compound, space group, method, remark, magnetic moment [μB per formula unit]
cubic Mo₂SrBaO₆, Fm-3m, r²SCAN, -, 0.00
NiMn3O5, Cmcm, r2SCAN+U, -, 0.00
triclinic Mo₂KS₄, P-1, r²SCAN, -, 0.00
NaSr3IrO6, R-3c, r²SCAN, the magnetic order is undecided, 2.00
hexagonal Co₃Ir₃Nb₂, P-6m2, r²SCAN, other calculations of this phase find no net moment, 3.19
trigonal LiSbTeO₆, P312, r2SCAN+rVV10, -, 0.00
spinel Co₃O₄, -, r2SCAN+U, -, 0.00
monoclinic Fe₂CuRbBr₈, C2/m, r2SCAN+U+rVV10, -, 0.00
rhombohedral ZnV₄Si₃, R3, r²SCAN, -, 0.00
Pb7PtAl16Se16S16, C2, HSEsol, -, 0.00
NiInCr4S8, F-43m, r²SCAN, -, 0.00
cubic GdKCs₂Br₆, Fm-3m, r2SCAN+rVV10, -, 7.0
tetragonal ZnCoHf₄, P4/mmm, DFT-LDA, -, 0.19
monoclinic SnCs₂ICl₃, Cm, r2SCAN+rVV10, -, 0.00
orthorhombic AlSm₃S₆, Cmc2₁, r²SCAN, 4f moments left out, 0.00
trigonal AgCuTiF₈, P3m1, GGA-PBEsol, -, 0.42